Calculated properties

r2SCAN predicts that HfAs<sub>2</sub>O<sub>7</sub> (#2) has a unit cell volume (Z = 2) of 318.8 Å³. r2SCAN predicts that Pb<sub>4</sub>Te<sub>3</sub>S (#221) has a cell volume V of 264.8 Å³, a number of atoms in the cell of 8 and a volume per atom of 33.10 Å³. r2SCAN gives BaHg<sub>2</sub> (#191) a volume of the conventional unit cell of 96.69 Å³ and a number of formula units Z of 1. PBEsol gives Ni<sub>3</sub>Fe (#166) a cell volume (hexagonal axes, Z = 3) of 126.8 Å³ and a volume per atom of 10.57 Å³. PET-OMat-S (machine-learned potential) gives PdCoTe<sub>2</sub>Se<sub>2</sub> (#10) a conventional cell volume of 132.0 Å³ and a number of atoms in the cell of 6. PBE predicts that Zr<sub>4</sub>MnP (#124) has a unit cell volume (12 atoms) of 227.9 Å³. PBE predicts that Hg<sub>2</sub>PbP<sub>2</sub> (#115) has a unit cell volume (5 atoms) of 120.5 Å³. PET-MAD-S 1.6 (machine-learned potential) gives SnGe5N8 (F-43m) a unit cell volume (56 atoms) of 584.7 Å³ and a volume per atom of 10.44 Å³. r2SCAN gives KLiSiF6 (F-43m) a conventional cell volume (Z = 4) of 439.2 Å³. r2SCAN gives Ag<sub>3</sub>Bi<sub>2</sub>SbSe<sub>6</sub> (#164) a unit cell volume (Z = 1) of 293.4 Å³. r²SCAN+U gives Cr<sub>4</sub>O<sub>7</sub> (#2) a volume of the conventional unit cell of 214.1 Å³ and a number of atoms in the cell of 22. r²SCAN+rVV10 predicts that SnCl<sub>2</sub> (#176) has a volume of the conventional unit cell of 489.2 Å³, a number of atoms in the cell of 18 and a volume per atom of 27.18 Å³. r2SCAN gives gamma-BaAlF<sub>5</sub> (#4) a volume of the unit cell of 375.2 Å³ and a number of atoms in the cell of 28. r2SCAN gives Sr<sub>2</sub>AgZn (#38) a volume of the unit cell of 253.3 Å³ and a number of atoms in the cell of 8. r2SCAN gives RhCu<sub>2</sub>Al<sub>3</sub> (#164) a cell volume (6 atoms) of 78.23 Å³. r²SCAN+D3(BJ) predicts that C10H4As2S2 (P21/c) has a cell volume V of 445.5 Å³ and a number of formula units Z of 2. r²SCAN+D4 predicts that As<sub>4</sub>Se<sub>3</sub> (#62) has a conventional cell volume of 808.9 Å³ and a number of atoms in the cell of 28. PBE gives BaAg<sub>2</sub>Cd<sub>2</sub> (#139) a unit cell volume (10 atoms) of 277.6 Å³ and a volume per atom of 27.76 Å³. optB88-vdW predicts that Li<sub>2</sub>MgCdN<sub>2</sub> (#160) has a volume of the conventional unit cell (hexagonal axes) of 212.2 Å³ and a number of formula units Z of 3. r2SCAN predicts that Li<sub>2</sub>VO<sub>2</sub> (#164) has a volume of the unit cell of 43.15 Å³ and a number of formula units Z of 1. PBEsol predicts that Ta<sub>4</sub>VS<sub>8</sub> (#8) has a volume of the conventional unit cell of 456.8 Å³, a number of atoms in the cell of 26 and a volume per atom of 17.57 Å³. r²SCANh gives Ba<sub>2</sub>PdH<sub>4</sub> (#62) a unit cell volume of 472.1 Å³ and a number of atoms in the cell of 28. PBE predicts that SrSi<sub>2</sub> (#213) has a unit cell volume (12 atoms) of 281.8 Å³. r2SCAN predicts that AgReO<sub>4</sub> (#152) has a unit-cell volume (18 atoms) of 303.3 Å³ and a volume per atom of 16.85 Å³. r2SCAN gives V<sub>6</sub>CrSi (#38) a cell volume V of 204.0 Å³, a number of atoms in the cell of 16 and a volume per atom of 12.75 Å³. r2SCAN gives Ca2LaZn3 (Cmmm) a unit cell volume (24 atoms) of 604.6 Å³. r²SCAN+D3(BJ)+SOC predicts that TaNbRu (#42) has a unit cell volume (Z = 4) of 195.5 Å³. HSE06 predicts that Ca3ZnO4 (Cm) has a cell volume of 245.3 Å³ and a number of atoms in the cell of 16. r2SCAN predicts that Li<sub>2</sub>PtSi (#194) has a volume of the unit cell of 124.6 Å³ and a number of formula units Z of 2. MACE-MPA-0 (machine-learned potential) predicts that WPd<sub>2</sub>Ag (#123) has a cell volume V (Z = 1) of 64.18 Å³ and a volume per atom of 16.04 Å³. PBEsol gives In<sub>3</sub>Al<sub>2</sub>P<sub>4</sub>N (#160) a volume of the unit cell (hexagonal axes, Z = 3) of 636.1 Å³ and a volume per atom of 21.20 Å³. r2SCAN predicts that FeCo<sub>6</sub>Al<sub>5</sub> (#65) has a cell volume of 273.8 Å³ and a number of atoms in the cell of 24.